Computed values

When CrFe2Pd8 in C2/m, monoclinic is calculated with PET-OMat-S (machine-learned potential) (remark: not the ground state), the cell volume (Z = 2) is 324.3 Å³ and the volume per atom is 14.74 Å³.
When RbMgIrCl6 in P312 is calculated with DFT (r2SCAN), the cell volume (9 atoms) is 255.6 Å³ and the volume per atom is 28.40 Å³.
When pyrargyrite silver thioantimonite in R3c, rhombohedral is calculated with r2SCAN+rVV10, the cell volume (hexagonal axes, 42 atoms) is 862.3 Å³ and the volume per atom is 20.53 Å³.
When Ga2HfTeSe3 in P3m1, trigonal is calculated with r2SCAN+rVV10, the cell volume is 186.9 Å³ and the number of atoms in the cell is 7.
When TaNbN2 in Pmm2, orthorhombic is calculated with DFT-PBEsol, the cell volume (8 atoms) is 85.08 Å³.
When Ti2MoFe in P4/mmm, tetragonal is calculated with EAM (force field), the cell volume (Z = 1) is 61.42 Å³.
When W3MoSe8 in P-6m2, hexagonal is calculated with GFN1-xTB (tight binding), the cell volume (12 atoms) is 228.5 Å³.
We ran DFT (r2SCAN) on TaWMn4 in P-3m1 and found that its cell volume is 165.4 Å³ and its number of formula units Z is 2.
When SrMgPtGe2 in I-4m2, tetragonal is calculated with PET-OMat-S (machine-learned potential), the cell volume (Z = 2) is 209.6 Å³.
We ran DFT (r2SCAN) on LaCo4B4 in P42/n and found that its cell volume (18 atoms) is 189.2 Å³.
When K2CaYbBi2 in P-4m2, tetragonal is calculated with r2SCAN+rVV10, the cell volume is 237.8 Å³, the number of formula units Z is 1 and the volume per atom is 39.64 Å³.
We ran DFT-PBEsol on KLuO2 in P6_3/mmc, hexagonal and found that its cell volume is 119.7 Å³ and its number of atoms in the cell is 8.
We ran DFT-PBEsol on Ti4ZrMo3C4 in R3m, rhombohedral and found that its cell volume (hexagonal axes, 36 atoms) is 467.1 Å³ and its volume per atom is 12.97 Å³.
We ran PET-OMAD-S (machine-learned potential) on PbCdSe2 in Pmc2_1, orthorhombic and found that its cell volume (8 atoms) is 253.5 Å³.
We ran hybrid DFT (HSE06) on 3R beta-copper(I) thiocyanate and found that its cell volume (hexagonal axes) is 215.4 Å³ and its number of formula units Z is 3.
When PbO in P63mc is calculated with r2SCAN+rVV10, the cell volume (8 atoms) is 167.4 Å³ and the volume per atom is 20.93 Å³.
When ferroelectric lithium tantalate in R3c, rhombohedral is calculated with DFT-PBE, the cell volume (hexagonal axes, Z = 6) is 324.5 Å³ and the volume per atom is 10.82 Å³.
We ran vdW-DF3-opt1 on TiHf3 in P4/mmm, tetragonal and found that its cell volume is 80.51 Å³ and its number of formula units Z is 1.
We ran r2SCAN+rVV10 on KZr3AsS4 in Pmma, orthorhombic and found that its cell volume (36 atoms) is 888.8 Å³.
When Cs3Hg13 in Fm-3m, cubic is calculated with DFT (r2SCAN), the cell volume is 2546 Å³ and the number of formula units Z is 4.
When Hg4ZnSeTe4 in R3m, rhombohedral is calculated with Stillinger-Weber (force field), the cell volume (hexagonal axes) is 942.0 Å³ and the number of formula units Z is 3.
When ScAgAl in P-6m2, hexagonal is calculated with DFT (r2SCAN), the cell volume is 56.34 Å³ and the number of formula units Z is 1.
When ZrSi4C5 in R3m, rhombohedral is calculated with DFT-PBE, the cell volume (hexagonal axes) is 349.2 Å³, the number of atoms in the cell is 30 and the volume per atom is 11.64 Å³.
We ran rev-vdW-DF2 on SnGeO2 in Pmn2_1, orthorhombic and found that its cell volume is 145.1 Å³ and its number of formula units Z is 2.